Computed values

| compound | space group | method | result |
|---|---|---|---|
| Cu7Ag | Cmmm | r2SCAN meta-GGA | partial DOS of Cu 3d states at EF per eV and Cu atom 0.094; partial DOS of Ag 4d states at EF per eV and Ag atom 0.054 |
| Ga2TeSe2 | Cc | r²SCAN+rVV10 | crystallographic density Dx 5.33 g cm⁻³; ΔE vs. competing phases 30 meV atom⁻¹; E_coh 3.36 eV atom⁻¹ |